We ran PET-OMat-S (machine-learned potential) on Ga2Al2PSb3 (space group No. 8) and found that its enthalpy of formation is -0.20 eV atom⁻¹.
When Sr3Mg3Sb4 (space group No. 220) (start: r²SCAN) is calculated with GW (G0W0 from r²SCAN), the calculated band gap E_g is 1.56 eV.
We ran HSE on F vacancy in Ge3F8 (space group P21/c) (site 4e at 0.33 0.19 0.04) and found that its (1-/1+) charge transition level above the VBM is 2.91 eV and its (1-/1+) charge transition level below the CBM is 2.96 eV.
When CaAg2SnS4 (space group No. 121) is calculated with GGA-PBEsol, the calculated direct band gap is 0.950 eV.
When bismuth arsenide (BiAs) (space group No. 160) is calculated with r²SCAN+rVV10, the 11 component of the elastic stiffness tensor in Voigt notation is 116 GPa, the 12 component of the elastic stiffness tensor in Voigt notation is 30.5 GPa, the 13 component of the elastic stiffness tensor in Voigt notation is 27.8 GPa, the 33 component of the elastic stiffness tensor in Voigt notation is 46.7 GPa, the 44 component of the elastic stiffness tensor in Voigt notation is 24.1 GPa and the 14 component of the elastic stiffness tensor in Voigt notation is -16.9 GPa.
When Ti3RuPd4 (space group No. 123) is calculated with GGA-PBEsol (remark: without LO-TO splitting), the maximum zone-center phonon frequency (no LO-TO splitting) is 303 cm⁻¹.
When hole-type charge carriers in AgMgF3 (space group No. 167) is calculated with HSE06 + SOC (remark: The holes are so heavy that they may hop rather than move in bands, which the calculation assumes), the Seebeck coefficient at 600 K and a carrier concentration of 1e+18 cm⁻³ is 920 μV/K, the Seebeck coefficient at 600 K and a carrier concentration of 1e+19 cm⁻³ is 722 μV/K, the Seebeck coefficient at 600 K and a carrier concentration of 1e+20 cm⁻³ is 523 μV/K and the Seebeck coefficient at 600 K and a carrier concentration of 1e+21 cm⁻³ is 325 μV/K.
We ran r²SCAN on Ca3Ge2N2 (space group No. 11) and found that its reflectance at a wavelength of 450 nm is 31 %, its reflectance at a wavelength of 550 nm is 31 %, its reflectance at a wavelength of 633 nm is 25 % and its reflectance at a wavelength of 650 nm is 24 %.
We ran r²SCAN+rVV10 on yttrium(III) telluride (Y2Te3) (space group No. 166) and found that its conduction-band effective mass is 0.48 m_e.
When ordered Ga1.5Al0.5O3 (space group No. 2) (for T = 600 K) is calculated with r²SCAN, the force from third-order IFCs as % of that from second-order IFCs at classical thermal displacements is 19, the four-phonon share of heat-carrying phonon scattering in per cent is 7 and the wave-like tunneling share of κ_L in percent is 10.
We ran r²SCAN on CoPt12Ga3 (space group No. 123) and found that its calculated band gap E_g is 0.00 eV.
We ran r²SCAN+rVV10 on the monoclinic NbSb2(20-1)/orthorhombic YAlO3(001) interface (remark: this method failed a lab check: work of separation) and found that its work of separation W_sep is 0.631 J/m^2.
We ran r²SCAN on cadmium metagermanate ilmenite (for T = 600 K) and found that its median heat-carrier MFP is 24 nm, its median group velocity of heat-carrying phonons is 3.3 km/s and its median τ_ph (heat carriers) is 6.9 ps.
We ran r²SCAN on ZnBe2Cl6 (space group No. 15) and found that its mean Zn Bader volume is 12.3 Å3, its mean Be Bader volume is 1.8 Å3 and its mean Cl Bader volume is 31.3 Å3.
We ran r²SCAN+U on BaMnO(BO3) (space group No. 62) and found that its 300 K effective density of valence-band states N_V is 3.2e+19 cm^-3, its E(VB) − E(VB−1) in the spin channel of the valence-band maximum is 0.33 eV and its depth of the opposite-spin valence-band top below the VBM is 1.11 eV.
We ran GGA-PBEsol on BeHg3S4 (space group No. 215) ((001) in-plane biaxial strain of +2.4%, no out-of-plane cell relaxation) and found that its E_strained − E_unstrained is 10.10 meV atom⁻¹ and its mean in-plane stress (negative in compression) is 3.127 GPa.